crystal & space group & functional & result \\
\hline
RbIrF5 & C2/c & r²SCAN & electron density-of-states effective mass 40 mₑ; effective density of states in the conduction band at 300 K 6.4e+21 cm⁻³; gap to the next-higher conduction band in the same spin channel 0.00 eV; effective mass (holes) 5.1 mₑ; hole DOS effective mass 13 mₑ; hole effective density of states (Nv) at 300 K 1.1e+21 cm⁻³ \\
BaLaCuCoO5 & P4mm & r2SCAN+U & electron density-of-states effective mass 2.1 mₑ; effective density of states in the conduction band at 300 K 7.8e+19 cm⁻³; gap to the next-higher conduction band in the same spin channel 1.01 eV; effective mass (holes) 0.60 mₑ; hole DOS effective mass 2.7 mₑ; hole effective density of states (Nv) at 300 K 1.1e+20 cm⁻³ \\
BiF4 & I4/mmm & r2SCAN+rVV10 & electron density-of-states effective mass 7.7 mₑ; effective density of states in the conduction band at 300 K 5.4e+20 cm⁻³; energy separation to the next conduction band 4.19 eV; effective mass (holes) 1.8 mₑ; hole DOS effective mass 4.4 mₑ; hole effective density of states (Nv) at 300 K 2.3e+20 cm⁻³ \\
C$_2$H$_5$FeN$_2$O$_2$S & P2$_1$/c, no. 14 & r2SCAN+rVV10 & electron density-of-states effective mass 17 mₑ; effective density of states in the conduction band at 300 K 1.8e+21 cm⁻³; gap to the next-higher conduction band in the same spin channel 0.00 eV; effective mass (holes) 5.4 mₑ; hole DOS effective mass 5.7 mₑ; hole effective density of states (Nv) at 300 K 3.4e+20 cm⁻³ \\